Calculated properties

Q: What does r2SCAN+rVV10 give for HfSn3O5 (P21/c)?
A: The unit cell volume is 574.6 Å³, the number of formula units Z is 4 and the volume per atom is 15.96 Å³.

Task: estimate the r2SCAN result for NbMoB<sub>3</sub> (Cmcm, No. 63).
Answer: unit cell volume (20 atoms) 193.2 Å³

Q: What does LDA give for ZrSi (Cmmm)?
A: The unit cell volume (Z = 2) is 68.85 Å³ and the volume per atom is 17.21 Å³.

Task: estimate the r2SCAN result for Ba<sub>3</sub>MoN<sub>4</sub> (Pbca, No. 61).
Answer: unit cell volume (Z = 8) 1377 Å³

Q: What does vdW-DF2 give for Ni<sub>2</sub>TiAl (Fm-3m, No. 225)?
A: The unit cell volume (16 atoms) is 215.7 Å³ and the volume per atom is 13.48 Å³.

Q: What does r2SCAN+rVV10 give for BiAl7Si16O42(O2)3 (P1)?
A: The unit cell volume is 869.0 Å³, the number of atoms in the cell is 72 and the volume per atom is 12.07 Å³.

Task: estimate the r2SCAN result for Na2Li3Hg2Bi5 (I4mm).
Answer: unit cell volume (24 atoms) 619.7 Å³

Task: estimate the MACE-MPA-0 (machine-learned potential) result for GaAs (R-3m, No. 166).
Answer: unit cell volume (hexagonal axes) 285.2 Å³ and number of atoms in the cell 12

Q: What does PBEsol give for CrWMoO<sub>9</sub> (P2/m, No. 10)?
A: The unit cell volume (12 atoms) is 170.5 Å³.

Q: What does r2SCAN give for Cu3AuSn4Sb4 (P-43m)?
A: The unit cell volume (Z = 1) is 286.2 Å³.

Task: estimate the r2SCAN+D3(BJ) result for CF4 (Fdd2).
Answer: unit cell volume 501.5 Å³ and number of formula units Z 8

Q: What does rVV10 give for PbSnS<sub>2</sub> (Amm2, No. 38)?
A: The unit cell volume is 208.8 Å³ and the number of atoms in the cell is 8.

Task: estimate the SevenNet-l3i5 (machine-learned potential) result for MgZnO<sub>2</sub> (P3m1, No. 156).
Answer: unit cell volume 197.2 Å³ and number of formula units Z 4

Q: What does PET-OMAD-S (machine-learned potential) give for FeCoAl<sub>2</sub> (Fm-3m, No. 225)?
A: The unit cell volume (Z = 4) is 180.9 Å³ and the volume per atom is 11.31 Å³.

Task: estimate the TM result for SmAuO<sub>3</sub> (Pm-3m, No. 221).
Answer: unit cell volume 67.87 Å³, number of formula units Z 1 and volume per atom 13.57 Å³

Task: estimate the HSE06 result for Cs<sub>2</sub>IBr (P4/mmm, No. 123).
Answer: unit cell volume 183.6 Å³, number of formula units Z 1 and volume per atom 45.91 Å³

Task: estimate the r2SCAN result for Y<sub>2</sub>InSi (P2<sub>1</sub>/m, No. 11).
Answer: unit cell volume 200.4 Å³ and number of formula units Z 2

Q: What does r2SCAN give for KTP-type RbTiO(AsO<sub>4</sub>)?
A: The unit cell volume is 956.8 Å³ and the number of atoms in the cell is 64.

Task: estimate the PBEsol result for ordered Ta<sub>0.5</sub>Nb<sub>0.5</sub>W (Imm2, No. 44).
Answer: unit cell volume 132.1 Å³, number of atoms in the cell 8 and volume per atom 16.51 Å³

Task: estimate the r2SCAN result for MgYRh<sub>4</sub>Sb<sub>2</sub> (R-3m, No. 166).
Answer: unit cell volume (hexagonal axes) 418.7 Å³, number of formula units Z 3 and volume per atom 17.45 Å³

Task: estimate the HSE06+D3(BJ) result for Se (C2/m, No. 12).
Answer: unit cell volume (4 atoms) 102.2 Å³

Task: estimate the PBE+U result for VO (P6<sub>3</sub>/mmc, No. 194).
Answer: unit cell volume 41.48 Å³, number of atoms in the cell 4 and volume per atom 10.37 Å³

Q: What does PBEsol+D3(BJ) give for Cu<sub>2</sub>Te (Fm-3m, No. 225)?
A: The unit cell volume (Z = 4) is 211.7 Å³.

Q: What does r2SCAN give for ordered Mg<sub>0.75</sub>Zn<sub>0.25</sub>Se (Pmn2<sub>1</sub>, No. 31)?
A: The unit cell volume is 405.3 Å³ and the number of atoms in the cell is 16.

Task: estimate the r2SCAN+U+rVV10 result for MnCl<sub>2</sub> (Pnma, No. 62).
Answer: unit cell volume (12 atoms) 271.3 Å³

Task: estimate the r2SCAN result for VNi<sub>6</sub>Al (P4/mmm, No. 123).
Answer: unit cell volume 86.96 Å³, number of formula units Z 1 and volume per atom 10.87 Å³

Task: estimate the MACE-MPA-0 (machine-learned potential) result for PbPdF<sub>4</sub> (I4/mcm, No. 140).
Answer: unit cell volume 396.4 Å³, number of formula units Z 4 and volume per atom 16.52 Å³

Task: estimate the r2SCAN result for YHfPt<sub>4</sub>Si<sub>2</sub> (P-6m2, No. 187).
Answer: unit cell volume (8 atoms) 137.7 Å³

Q: What does r2SCAN give for Sr3CaIr8 (R3m)?
A: The unit cell volume (hexagonal axes) is 673.9 Å³ and the number of atoms in the cell is 36.

Task: estimate the optB86b-vdW result for ZrRuAl (P-62m, No. 189).
Answer: unit cell volume 152.3 Å³ and number of formula units Z 3

Q: What does PBEsol give for Co<sub>4</sub>Pd<sub>5</sub> (I4/mmm, No. 139)?
A: The unit cell volume (18 atoms) is 233.2 Å³.

Task: estimate the PBEsol result for Ba<sub>2</sub>SrMnO<sub>6</sub> (Fm-3m, No. 225).
Answer: unit cell volume (40 atoms) 578.7 Å³